Computed values

SnZn2HgS4 (P-42m) by rev-vdW-DF2 (remark: doubtful: the cell and its end members may not have kept one structure) → excess enthalpy over a mechanical mixture of P-43m SnHg3S4 and P-43m SnZn3S4 -7.743 meV per atom